ThLaAs2 (space group P4/mmm), spin-orbit: if heavy / the bands' velocities (r²SCAN, with PBEsol's spin-orbit correction) / ħω_p (r²SCAN) 4.17 eV
Bi2NbHf (space group P4/nmm) / r²SCAN / ħω_p (r²SCAN) 3.61 eV / r2SCAN resistivity of a square wire of width 8 nm at 300 K 24.7 uOhm cm / phonon-limited resistivity at 77 K from the Ziman formula (r2SCAN) 3.35 uOhm cm / Drude momentum relaxation time at T = 300 K calculated with r²SCAN 23.1 fs / phonon-limited temperature coefficient of resistivity α (r2SCAN, 300 K) 0.346 % per K / ratio of the largest to the smallest principal resistivity 25.70
Pr4N3Br (space group P63/mmc) / r²SCAN / ħω_p (r²SCAN) 2.38 eV / r2SCAN resistivity of a square wire of width 8 nm at 300 K 315.0 uOhm cm / Ziman resistivity ρe-ph at T = 77 K 49.22 uOhm cm / Drude momentum relaxation time at T = 300 K calculated with r²SCAN 2.6 fs / phonon-limited temperature coefficient of resistivity α (r2SCAN, 300 K) 0.379 % per K / maximum-to-minimum directional resistivity ratio from the r²SCAN functional 1.94